DFT results

r²SCAN gives Y5Sc4Mg (P2/m, no. 10) a saturation magnetisation μ_0M_s of 0.21 T and a spin polarisation at the Fermi level of -5 %.
r²SCAN gives MnFe2Pt5 (Cmmm, no. 65) a plasma frequency of 2.49 eV, an rms Fermi velocity ⟨v_F²⟩^(1/2) of 2.57 ×10⁵ m/s, a figure of merit ρ_0λ of 22.7 ×10⁻¹⁶ Ω m², a lowest Drude plasma frequency of 2.08 eV, a max. plasma freq. of 3.04 eV and a figure of merit ρλ along the optimal transport axis of 16.0 ×10⁻¹⁶ Ω m².